Simulation summary

Task: estimate the GGA-PBEsol result for Li2PdAl (space group F-43m).
Answer: unit cell volume 222.4 Å³ and number of atoms in the cell 16

Q: What does GGA-PBEsol give for Mg15Hf48FeN16 (space group Fmm2)?
A: The volume of the unit cell (320 atoms) is 5520 Å³ and the volume per atom is 17.25 Å³.

Task: estimate the GGA-PBEsol result for LiZn3 (space group P63/mmc).
Answer: unit cell volume 108.9 Å³ and number of formula units Z 2

Q: What does GGA-PBEsol give for Sr2CuSO2 (space group Immm)?
A: The volume of the unit cell is 211.0 Å³, the number of formula units Z is 2 and the volume per atom is 17.59 Å³.

Task: estimate the r2SCAN+U result for Rb3NiO2(O2)2 (space group C2).
Answer: unit cell volume (Z = 4) 927.2 Å³

Q: What does r2SCAN+rVV10 give for Pd8Au7In3 (space group Amm2)?
A: The unit-cell volume (36 atoms) is 591.1 Å³.

Q: What does r2SCAN+U give for Li4Ni2Si3O10 (space group C2/c)?
A: The unit cell volume is 804.8 Å³ and the number of formula units Z is 4.

Q: What does vdW-DF-cx give for Mg3IrAu2 (space group P4/mmm)?
A: The cell volume V is 98.98 Å³ and the number of formula units Z is 1.

Q: What does GGA-PBE give for In3GaNAs3 (space group Pm)?
A: The volume of the conventional unit cell is 193.9 Å³ and the number of formula units Z is 1.

Task: estimate the LDA result for willemite-II Si3N4 (space group I-43d).
Answer: unit-cell volume 264.4 Å³ and number of formula units Z 4

Task: estimate the r2SCAN+rVV10 result for BaSb2F12 (space group P-1).
Answer: unit cell volume (15 atoms) 207.9 Å³

Task: estimate the GGA-PBEsol result for LuInN2 (space group P4/mmm).
Answer: unit-cell volume 51.63 Å³, number of formula units Z 1 and volume per atom 12.91 Å³

Q: What does r²SCAN give for Sc4P3 (space group R-3m)?
A: The cell volume V (hexagonal axes) is 426.5 Å³, the number of formula units Z is 3 and the volume per atom is 20.31 Å³.

Q: What does r²SCAN give for Mn5FeCo6 (space group Cmmm)?
A: The unit cell volume is 275.0 Å³ and the number of atoms in the cell is 24.

Task: estimate the r2SCAN+D3(BJ) result for Zr2I4BrCl (space group Pm).
Answer: volume of the unit cell 291.6 Å³ and number of formula units Z 1

Task: estimate the GGA-PBEsol result for corundum-type Ti2O3 (space group R-3c).
Answer: volume of the unit cell (hexagonal axes) 305.1 Å³, number of formula units Z 6 and volume per atom 10.17 Å³

Q: What does r²SCAN give for SrCa2Rh6P6 (space group Immm)?
A: The conventional cell volume is 506.7 Å³ and the number of atoms in the cell is 30.

Q: What does GGA-PBE give for Cs2TiBr6 (space group Fm-3m)?
A: The volume of the conventional unit cell is 1360 Å³ and the number of formula units Z is 4.

Task: estimate the GGA-PBE result for MgHg4Se5 (space group I-4m2).
Answer: unit cell volume 606.5 Å³ and number of atoms in the cell 20

Q: What does r2SCAN+D4 give for BiO(HCO2) (space group P21/m)?
A: The unit cell volume is 142.2 Å³, the number of atoms in the cell is 12 and the volume per atom is 11.85 Å³.

Task: estimate the r²SCAN result for MgNiPb (space group Pnma).
Answer: cell volume 234.7 Å³ and number of atoms in the cell 12

Q: What does r2SCAN+rVV10 give for YIn3Cl6 (space group P21)?
A: The unit cell volume (Z = 2) is 591.2 Å³ and the volume per atom is 29.56 Å³.

Q: What does r2SCAN+rVV10 give for ThTiI6 (space group R3)?
A: The cell volume (hexagonal axes, 24 atoms) is 969.4 Å³.

Task: estimate the r2SCAN+rVV10 result for Cs4PuO5 (space group I4).
Answer: cell volume V (20 atoms) 467.6 Å³

Task: estimate the r2SCAN+D3(BJ) result for HfTa2Te6 (space group C2/m).
Answer: unit-cell volume (Z = 2) 503.8 Å³ and volume per atom 27.99 Å³

Task: estimate the HSE06 result for MnInAl (space group Pmmm).
Answer: unit cell volume 126.1 Å³ and number of atoms in the cell 6

Task: estimate the r²SCAN result for SrNiGe (space group Pnma).
Answer: conventional cell volume 270.5 Å³, number of atoms in the cell 12 and volume per atom 22.54 Å³

Q: What does GGA-PBEsol give for Zr3Si3N8 (space group R-3m)?
A: The cell volume V (hexagonal axes, 42 atoms) is 455.2 Å³.

Q: What does HSE06 give for TaNbRuCu (space group P2/m)?
A: The cell volume V (Z = 1) is 61.14 Å³.

Task: estimate the GGA-PBE result for damiaoite (PtIn2).
Answer: volume of the conventional unit cell (12 atoms) 275.5 Å³ and volume per atom 22.96 Å³

Task: estimate the GGA-PBEsol result for β-BaZrF6.
Answer: unit cell volume 474.0 Å³, number of atoms in the cell 32 and volume per atom 14.81 Å³

Q: What does vdW-DF2 give for Ga4AlBAs6 (space group P3m1)?
A: The cell volume V (12 atoms) is 287.2 Å³.